Computed values

1. Fe-Ga-Al compound Fe7GaAl4 (P-3m1, No. 164): r2SCAN meta-GGA average Bader volume per Fe atom 14.7 Å³, average Bader volume per Ga atom 13.9 Å³, average Bader volume per Al atom 8.4 Å³
2. SnTaTe2 (P63/mmc): r²SCAN+rVV10 average Bader volume per Sn atom 33.7 Å³, average Bader volume per Ta atom 16.0 Å³, average Bader volume per Te atom 31.1 Å³
3. Sc-Pt-Ga compound Sc2PtGa3 (P3m1, No. 156): r2SCAN meta-GGA average Bader volume per Sc atom 11.4 Å³, average Bader volume per Pt atom 26.4 Å³, average Bader volume per Ga atom 19.5 Å³
4. rubidium europium antimonide RbEuSb (P4/nmm, No. 129): r²SCAN+rVV10 average Bader volume per Rb atom 35.1 Å³, average Bader volume per Eu atom 25.9 Å³, average Bader volume per Sb atom 66.5 Å³